Computed values

When Al₄Co₅Si in P4/mmm is calculated with PET-OMat-S (machine-learned potential), the conventional cell volume is 114.2 Å³ and the number of formula units Z is 1. When R8 Si is calculated with PBE, the volume of the conventional unit cell (hexagonal axes, 24 atoms) is 438.8 Å³. When Mn5Au3Ga in Amm2 is calculated with r2SCAN, the cell volume V (36 atoms) is 567.4 Å³. We ran r2SCAN on Rh₅Ni₂Li₇B₄ in Amm2 and found that its conventional cell volume is 418.3 Å³ and its number of formula units Z is 2. When AgPtBa₂ in Pmn2₁ is calculated with r2SCAN, the cell volume (8 atoms) is 258.7 Å³ and the volume per atom is 32.34 Å³. When NbBaO₂S in P4/mmm is calculated with LAK, the cell volume is 89.53 Å³, the number of formula units Z is 1 and the volume per atom is 17.91 Å³. When BaAlGeN3 in Cc is calculated with HSE06, the volume of the conventional unit cell is 326.2 Å³ and the number of formula units Z is 4. We ran PBE on P in Pm-3m and found that its volume of the unit cell is 14.62 Å³, its number of atoms in the cell is 1 and its volume per atom is 14.62 Å³. We ran r2SCAN on TlBAs₂ in I4̄2d and found that its cell volume V is 327.0 Å³ and its number of formula units Z is 4. We ran r2SCAN on PtSiSb in Pbca and found that its cell volume is 468.2 Å³ and its number of atoms in the cell is 24. We ran EAM (force field) on AlPd₂Fe₂ in R3̄m and found that its unit cell volume (hexagonal axes) is 203.1 Å³ and its number of atoms in the cell is 15. When ilmenite-type MgGeO₃ is calculated with SevenNet-l3i5 (machine-learned potential), the cell volume (hexagonal axes) is 302.7 Å³ and the number of formula units Z is 6. We ran PET-MAD-S 1.6+D3(BJ) (machine-learned potential) on Hf₂S₃Se in C2/m and found that its volume of the conventional unit cell (24 atoms) is 565.4 Å³. We ran PBEsol on Sn6B3O9BrCl2 in R3 and found that its cell volume V (hexagonal axes) is 1139 Å³, its number of atoms in the cell is 63 and its volume per atom is 18.09 Å³. We ran r2SCAN on TiPdSi in F-43m and found that its cell volume V (12 atoms) is 199.9 Å³ and its volume per atom is 16.66 Å³. We ran PBEsol on In in Pm3̄m and found that its volume of the unit cell is 27.29 Å³ and its number of atoms in the cell is 1.